Al23.3Y20.6O36.4N19.6 glass by r²SCAN+rVV10 (remark: a learned potential made the glass) => density 4.18 g/cm³
Fe2O3 (Ia-3) by r²SCAN+U => density 5.07 g/cm³, energy above competing phases 39 meV/atom; vs measured: Fe2O3 (hematite, R-3c): density 5.1 g/cm³ (natural mineral)
Ba2(SO5)(SO3) (Pm) by DFT (r2SCAN) => density 4.02 g/cm³, energy above competing phases 478 meV/atom, cohesive energy 4.67 eV/atom; vs measured: BaSO4 (Pnma): cohesive energy 2929 kJ/mol (298 K, standard enthalpy of atomisation); BaSO4 (barite, Pnma): density 4.5 g/cm³ (pure)
Ba3ScBi3 (Cmce) by r²SCAN+rVV10 => density 6.09 g/cm³, energy above competing phases 8 meV/atom, cohesive energy 3.74 eV/atom
Pt2ZnAlGeSi (Pnma) by DFT (r2SCAN) => density 9.61 g/cm³, energy above competing phases 37 meV/atom, cohesive energy 4.75 eV/atom, states at Fermi level 0.33 per eV per atom
Fe12Pd3Pt (Im-3m) by DFT-PBEsol => density 9.954 g/cm³, mean distance to the nearest neighbour 2.592 Å, lattice constant a 7.339 Å, mean distance from Pt to its 12 nearest neighbours 2.598 Å, mean distance from Pd to its 12 nearest neighbours 2.593 Å
CsRbP2S6 (Pmmn) by DFT (r2SCAN) => density 2.62 g/cm³, energy above competing phases 1 meV/atom, cohesive energy 3.41 eV/atom
amorphous Si11Se81Te8 by r²SCAN+rVV10 (remark: a learned potential made the glass) => density 4.084 g/cm³, Young's modulus 12.218 GPa, mean coordination 2.227, mean bond length 2.367 Å, formation energy -0.066 eV/atom
non-crystalline Cr2AlC by DFT (r2SCAN) (remark: a learned potential made the glass) => density 5.39 g/cm³
AgCuF6 (R-3) by DFT (r2SCAN) => density 4.751 g/cm³, mean distance to the nearest neighbour 1.899 Å
Ti2NbV (Fm-3m) by DFT (r2SCAN) => density 5.88 g/cm³, energy above competing phases 85 meV/atom, cohesive energy 5.06 eV/atom, states at Fermi level 1.41 per eV per atom
non-crystalline cobalt-molybdenum-phosphorus (71 at.% Co, 8 at.% Mo and 21 at.% P) by DFT (r2SCAN) (remark: a learned potential made the glass) => density 8.286 g/cm³, mean coordination 12.04, mean bond length 2.506 Å, formation energy -0.102 eV/atom
CuC3N7H4 (P-1) by r²SCAN+rVV10 => density 2.06 g/cm³, energy above competing phases 400 meV/atom, cohesive energy 4.44 eV/atom
manganese(II) tungstate (P2/c) by DFT (r2SCAN) => density 7.35 g/cm³, energy above competing phases -87 meV/atom, cohesive energy 6.06 eV/atom; vs measured: density 7.12 g/cm³ (huebnerite, natural mineral)
amorphous Sb13Ge5Te76S6 by r²SCAN+rVV10 (remark: a learned potential made the glass) => density 5.61 g/cm³
RbNa2Th2Mg4P4N2F (I4/mmm) by r²SCAN+rVV10 => density 4.44 g/cm³, cohesive energy 4.38 eV/atom